First-principles data

rhombohedral MgMn<sub>2</sub>SnO<sub>6</sub> [R3], 600 K
functional: r2SCAN+U
heat-carrier mean free path (median): 23 nm
median v<sub>g</sub> of heat-carrying phonons: 3.7 km/s
median relaxation time τ of the heat carriers: 5.2 ps